First-principles data

In3Al3As2Sb4 (P3m1) by r2SCANh+SOC -> conventional cell volume (Z = 1) 357.3 Å³